DFT (r2SCAN) gives Rh$_4$P$_3$Te$_5$ (Pm) a cell volume V (Z = 1) of 245.4 Å³ and a volume per atom of 20.45 Å³.

SevenNet-0+D3(BJ) (machine-learned potential) predicts that hexagonal cadmium selenide has a unit cell volume (4 atoms) of 115.2 Å³ and a volume per atom of 28.80 Å³.

SCAN+rVV10 gives ScCuOSe (P4/nmm) a volume of the conventional unit cell of 116.6 Å³ and a number of formula units Z of 2.

HSE06+D3 predicts that GaSCl (R3m) has a conventional cell volume (hexagonal axes, Z = 3) of 206.2 Å³.

PET-OMat-S (machine-learned potential) gives CoCu2 (I4/mmm) a cell volume V of 69.11 Å³, a number of atoms in the cell of 6 and a volume per atom of 11.52 Å³.

TPSS gives CaZrSb$_2$ (R$\bar{3}$m) a volume of the unit cell (hexagonal axes, 12 atoms) of 337.7 Å³.

r2SCAN+rVV10 predicts that CsHf$_6$Te$_2$Se$_2$ (P$\bar{4}$m2) has a unit-cell volume (11 atoms) of 305.2 Å³.

WC gives Ta$_2$TiB$_6$ (P6/mmm) a conventional cell volume (9 atoms) of 79.69 Å³.

PET-OMAD-S (machine-learned potential) gives RbZnGaBr$_6$ (P312) a cell volume (9 atoms) of 293.1 Å³.

DFT (LDA) gives RbCaBr$_3$ (rubidium calcium bromide) (Pm$\bar{3}$m) a unit cell volume of 167.6 Å³ and a number of atoms in the cell of 5.

DFT (PBEsol) predicts that HfC (hafnium carbide) (R3m) has a cell volume V (hexagonal axes, 66 atoms) of 1018 Å³.

DFT (PBEsol) predicts that GaAlAsSb (Pmm2) has a unit cell volume of 103.2 Å³ and a number of atoms in the cell of 4.